First-principles data

Calculations on ordered ZnGeAs0.5P1.5 (space group C2, no. 5) with HSE06 with spin–orbit coupling yield a thermoelectric power of the undoped crystal at 900 K of -65 μV/K.
With HSE06 with spin–orbit coupling, we obtain for Ba2Bi2Mg (space group Cmc21, no. 36) a Seebeck tensor component Saa at 600 K without doping of -108 μV/K, a Seebeck tensor component Saa at 900 K without doping of -104 μV/K, a Sb (undoped, 600 K) of -124 μV/K and a Sb (undoped, 900 K) of 13 μV/K.
Calculations on BaSrBi2O6 (space group P21) with r2SCAN with spin–orbit coupling (remark: The undoped crystal's own electrons and holes change the coefficient by 10 μV/K or more up to 10¹⁸ per cm³ at 600 K and up to 10¹⁹ at 900 K, and the second set's often at heavier doping and lower temperature too. Those values, of which some even have their sign reversed, hang on the gap, and on giving electrons and holes the same relaxation time. r2SCAN usually makes a gap too narrow. HSE06 gives these bands a gap of 1.00 eV) yield a S (undoped, highest-σ direction, 600 K) of -222 μV/K, a S (undoped, highest-σ direction, 900 K) of -179 μV/K, a Seebeck coeff. (intrinsic, 2nd most conductive direction, 600 K) of -15 μV/K, a Seebeck coeff. (intrinsic, 2nd most conductive direction, 900 K) of -33 μV/K, an intrinsic thermopower along the third most conductive direction at 600 K of -382 μV/K and an intrinsic thermopower along the third most conductive direction at 900 K of -244 μV/K.
Calculations on AgBiOS (space group P4/nmm, no. 129) with HSE06 with spin–orbit coupling yield a thermoelectric power of the undoped crystal at 600 K of -309 μV/K and a thermoelectric power of the undoped crystal at 900 K of -236 μV/K.